First-principles data

Crystal	Space group	Functional	Spin wave (SW) bandwidth WSW [meV]
Cu2ZrCa	P4/mmm	r²SCAN	150
CuMnYSi2	I-4m2	r²SCAN	160